DFT results

Task: estimate the r²SCAN with HSE06 band edges result for the point defect As_P in FeSi4P4 (space group P1) (lattice site 1a (0.63 0.4 0.12), growth environment most favourable for its incorporation).
Answer: formation energy (charge 0, Fermi level at VBM) 0.25 eV

Q: What does r2SCAN give for CaRhP2O7 (space group Imma)?
A: The PDOS(E_F) of calcium 3d orbitals per eV per atom of Ca is 0.005, the PDOS(E_F) of rhodium 4d orbitals per eV per atom of Rh is 1.22, the PDOS(E_F) of phosphorus 3p orbitals per eV per atom of P is 0.003 and the PDOS(E_F) of oxygen 2p orbitals per eV per atom of O is 0.043.

Experimentally, SeO2 (P42/mbc) has a formation enthalpy of -236.1 kJ/mol (298 K).
Q: What does RPA@r²SCAN give for selenium dioxide (space group Aea2)?
A: The ΔH_f is -0.62 eV atom⁻¹.

Q: What does HSE06 give for the point defect Rh_Sn in CZTS (space group I-4) (1 out of 4)?
A: The computed electronic gap between occupied and empty levels is 0.000 eV.

Task: estimate the r²SCAN with HSE06 band edges result for the point defect C_N in Ho2Si4CN6 (space group P21/c) (4e (0.46, 0.71, 0.99), under optimal growth conditions for forming this defect).
Answer: formation energy (E_F = E_g/2) 1.58 eV

Task: estimate the r²SCAN+rVV10 result for Ti(0001)/Sr-terminated SrHfO3(010) (orthorhombic perovskite type) (remark: this method failed a lab check: a work of adhesion's change between two substrates).
Answer: work of separation W_sep 1.82 J/m^2, work of adhesion (limited to the metal's work of cohesion) 1.82 J/m^2 and contact angle θ 104 deg

Q: What does r2SCAN give for Pd8SnAs2 (space group C2/m)?
A: The bare Drude plasma energy is 4.41 eV, the lowest principal unscreened plasma frequency is 3.89 eV, the lowest plasmon energy is 14.42 eV, the −Re(ε)/Im(ε) at a wavelength of 633 nm is 0.31, the solar absorptance α_s (opaque) is 40 % and the luminous transmittance of a 10 nm thick film is 28 %.

Q: What does r²SCAN+rVV10 give for Y5AsTe4 (space group I4/mmm)?
A: The elastic stiffness constant C11 is 119 GPa, the elastic stiffness constant C12 is 62.9 GPa, the elastic stiffness constant C13 is 36.7 GPa, the elastic stiffness constant C33 is 103 GPa, the elastic stiffness constant C44 is 25.2 GPa and the elastic stiffness constant C66 is 81.9 GPa.

Task: estimate the r2SCAN result for LaPd2ZnAl (space group I-4m2).
Answer: hyperbolic bandwidth 0.00 eV and mean ε2 over 800–2500 nm (interband only, no Drude term) 42

Task: estimate the r2SCAN result for ordered Ga0.5Al0.5N (space group I-42d) (under biaxial strain of -2.25% in the (001) plane).
Answer: lattice parameter a 4.334 Å, c-axis length 9.080 Å, crystal density 4.856 g/cc, mean NN distance 1.891 Å, smallest first-neighbour distance of nitrogen 1.874 Å and distance from N to its farthest first-shell neighbor 1.941 Å

Q: What does r2SCAN give for Mg2SnN (space group R-3m)?
A: The mean atoms-in-molecules (AIM) basin volume for Mg is 5.7 Å³, the mean atoms-in-molecules (AIM) basin volume for Sn is 35.0 Å³ and the mean atoms-in-molecules (AIM) basin volume for N is 20.9 Å³.

Q: What does r2SCAN give for the (100) surface of PrIr2Zn4 (space group P42/mnm)?
A: The electron work function is 2.96 eV.